{"formula": "Au2Bi8Rh", "sg": "C2/m, monoclinic", "xc": "r2SCAN+rVV10", "interband ε2 (3 eV)": 15, "interband ε2 (5 eV)": 5.4}
{"formula": "NpO6Tl2Y", "sg": "Fm-3m, cubic", "xc": "r2SCAN shifted to the HSE06 gap", "direct absorption at 589 nm [per μm]": 3.2, "efficiency of an ideal solar cell 0.5 μm thick by direct absorption [%]": 25.1}